First-principles data

DFT (r2SCAN) predicts that the gold rhodium selenide AuRhSe2 (space group R-3m) has an average QTAIM atomic volume of Au of 29.2 Å3, an average QTAIM atomic volume of Rh of 15.4 Å3 and an average QTAIM atomic volume of Se of 21.6 Å3.
r²SCAN+rVV10 gives C11H13F3O7 (space group P21) an average QTAIM atomic volume of C of 6.5 Å3, an average QTAIM atomic volume of H of 6.1 Å3, an average QTAIM atomic volume of O of 15.8 Å3 and an average QTAIM atomic volume of F of 15.4 Å3.
r²SCAN+rVV10 gives Ca(NH3)(H5BN)2 (space group P21/c) an average QTAIM atomic volume of Ca of 12.9 Å3, an average QTAIM atomic volume of B of 2.9 Å3, an average QTAIM atomic volume of N of 16.4 Å3 and an average QTAIM atomic volume of H of 6.7 Å3.
r²SCAN+rVV10 predicts that C4H12N2O8P2Zn2 (space group P-1) has an average QTAIM atomic volume of N of 10.2 Å3, an average QTAIM atomic volume of H of 4.2 Å3, an average QTAIM atomic volume of Zn of 10.9 Å3, an average QTAIM atomic volume of C of 7.6 Å3, an average QTAIM atomic volume of P of 2.8 Å3 and an average QTAIM atomic volume of O of 16.1 Å3.
DFT (r2SCAN) gives the Ti-Ta-Pt compound TiTaPt2 (space group Cmmm) an average QTAIM atomic volume of Ti of 9.9 Å3, an average QTAIM atomic volume of Ta of 13.6 Å3 and an average QTAIM atomic volume of Pt of 19.8 Å3.
DFT (r2SCAN) gives the Ca-Mg-In compound Ca3MgIn2 (space group P4/mmm) an average QTAIM atomic volume of Ca of 16.4 Å3, an average QTAIM atomic volume of Mg of 39.2 Å3 and an average QTAIM atomic volume of In of 43.3 Å3.
DFT (r2SCAN) predicts that Na2Y2SnS6 (space group C2/m) has an average QTAIM atomic volume of Na of 9.7 Å3, an average QTAIM atomic volume of Y of 14.3 Å3, an average QTAIM atomic volume of Sn of 14.8 Å3 and an average QTAIM atomic volume of S of 33.4 Å3.
DFT (r2SCAN) predicts that the Ba-Pd-Sn compound Ba2Pd5Sn4 (space group Fmmm) has an average QTAIM atomic volume of Ba of 28.3 Å3, an average QTAIM atomic volume of Pd of 23.7 Å3 and an average QTAIM atomic volume of Sn of 23.8 Å3.
DFT (r2SCAN) predicts that K2MgZrMo4O16 (space group C2/m) has an average QTAIM atomic volume of K of 19.7 Å3, an average QTAIM atomic volume of Mg of 4.7 Å3, an average QTAIM atomic volume of Zr of 10.1 Å3, an average QTAIM atomic volume of Mo of 11.4 Å3 and an average QTAIM atomic volume of O of 18.7 Å3.
r²SCAN+rVV10 predicts that C6H6AgClN4O4 (space group P-1) has an average QTAIM atomic volume of Ag of 21.4 Å3, an average QTAIM atomic volume of C of 9.4 Å3, an average QTAIM atomic volume of O of 16.8 Å3, an average QTAIM atomic volume of N of 12.1 Å3, an average QTAIM atomic volume of H of 5.0 Å3 and an average QTAIM atomic volume of Cl of 5.5 Å3.
DFT (r2SCAN) gives the Sc-Mg-Ni-Pd compound Sc5Mg2NiPd2 (space group P4/mbm) an average QTAIM atomic volume of Sc of 13.8 Å3, an average QTAIM atomic volume of Mg of 16.3 Å3, an average QTAIM atomic volume of Ni of 31.3 Å3 and an average QTAIM atomic volume of Pd of 35.3 Å3.
DFT (r2SCAN) gives the Ta-Nb-V compound Ta2Nb5V (space group I4/mmm) an average QTAIM atomic volume of Ta of 18.9 Å3, an average QTAIM atomic volume of Nb of 17.8 Å3 and an average QTAIM atomic volume of V of 14.0 Å3.
r²SCAN+U gives the iron niobium fluoride FeNbF6 (space group P-1) an average QTAIM atomic volume of Fe of 9.6 Å3, an average QTAIM atomic volume of Nb of 10.4 Å3 and an average QTAIM atomic volume of F of 15.5 Å3.
r²SCAN+U predicts that CsMn(PO4)2 (space group C2/m) has an average QTAIM atomic volume of Cs of 36.3 Å3, an average QTAIM atomic volume of Mn of 6.5 Å3, an average QTAIM atomic volume of P of 2.9 Å3 and an average QTAIM atomic volume of O of 15.5 Å3.
DFT (r2SCAN) gives the Zr-Co-Ni compound Zr6CoNi (space group Amm2) an average QTAIM atomic volume of Zr of 19.5 Å3, an average QTAIM atomic volume of Co of 20.6 Å3 and an average QTAIM atomic volume of Ni of 20.6 Å3.
DFT (r2SCAN) predicts that the scandium americium tantalum oxide ScAm2TaO7 (space group Imma) has an average QTAIM atomic volume of Sc of 8.5 Å3, an average QTAIM atomic volume of Am of 17.4 Å3, an average QTAIM atomic volume of Ta of 9.0 Å3 and an average QTAIM atomic volume of O of 13.3 Å3.